Simulation summary

Task: estimate the DFT (PBEsol) result for La2RhSe (space group P4/mmm).
Answer: volume of the conventional unit cell 105.0 Å³, number of atoms in the cell 4 and volume per atom 26.25 Å³

Q: What does MACE-MPA-0 (machine-learned potential) give for VPd11 (space group Cmmm)?
A: The volume of the conventional unit cell is 364.8 Å³, the number of atoms in the cell is 24 and the volume per atom is 15.20 Å³.

Q: What does HSE06 hybrid DFT give for Sc3ZrAu2 (space group P4/mmm)?
A: The volume of the conventional unit cell (6 atoms) is 126.2 Å³.

Task: estimate the r2SCAN+rVV10 result for RbSc3S4 (space group P63/mmc).
Answer: volume of the conventional unit cell (Z = 2) 328.5 Å³

Task: estimate the r2SCAN meta-GGA result for Y5Sn3 (space group P63/mcm).
Answer: volume of the conventional unit cell (Z = 2) 458.2 Å³ and volume per atom 28.64 Å³

Task: estimate the r2SCAN+rVV10 result for KVCl3 (space group P-1).
Answer: volume of the conventional unit cell 240.5 Å³ and number of atoms in the cell 10

Q: What does r2SCAN meta-GGA give for TaFe4Al3 (space group P4/mmm)?
A: The volume of the conventional unit cell is 102.9 Å³ and the number of atoms in the cell is 8.

Q: What does r2SCAN meta-GGA give for BaIr2Sn2 (space group P4/nmm)?
A: The volume of the conventional unit cell (10 atoms) is 232.7 Å³.